Within r2SCAN meta-GGA, rhombohedral Hf2B (R-3m, no. 166) is found to have a cell volume V (hexagonal axes, Z = 6) of 290.2 Å³ and a volume per atom of 16.12 Å³.

Within AM05, triclinic AlSnCsF6 (P1, no. 1) is found to have a cell volume V (Z = 1) of 161.3 Å³.